CaY2Au (Cmcm)
functional: r²SCAN
per-atom electron population of the occupied Y(4d) states: 2.2
Y 4d-band center vs. EF (occupied states): -1.25 eV
per-atom electron population of the occupied Au(5d) states: 9.6
Au 5d-band center vs. EF (occupied states): -5.08 eV

Ca3Mg2Fe(CO3)6 (P-1)
functional: r²SCAN+U
per-atom electron population of the occupied Fe(3d) states: 6.2
band center ε_3d − E_VBM of occupied Fe states: -3.19 eV
per-atom electron population of the occupied C(2p) states: 1.4
band center ε_2p − E_VBM of occupied C states: -7.58 eV
per-atom electron population of the occupied O(2p) states: 4.9
band center ε_2p − E_VBM of occupied O states: -4.72 eV

antiperovskite trisodium oxybromide
functional: r²SCAN
per-atom electron population of the occupied O(2p) states: 5.4
band center ε_2p − E_VBM of occupied O states: -0.28 eV
per-atom electron population of the occupied Br(4p) states: 5.7
band center ε_4p − E_VBM of occupied Br states: -3.26 eV

Ta4MoFe (P4/mmm)
functional: r²SCAN
per-atom electron population of the occupied Ta(5d) states: 4.0
Ta 5d-band center vs. EF (occupied states): -2.20 eV
per-atom electron population of the occupied Mo(4d) states: 5.4
Mo 4d-band center vs. EF (occupied states): -2.05 eV
per-atom electron population of the occupied Fe(3d) states: 6.8
Fe 3d-band center vs. EF (occupied states): -2.11 eV